Calculated properties

1. Hf2NiP (P21/m): r²SCAN elastic constant C11 334 GPa, elastic constant C12 115 GPa, elastic constant C13 101 GPa, elastic constant C22 301 GPa, elastic constant C23 128 GPa, elastic constant C33 270 GPa
2. CdNiF₄ (Cmmm, #65), (010) surface, 10.4 Å film: vdW-DF2 net spin moment 0.33 μB/atom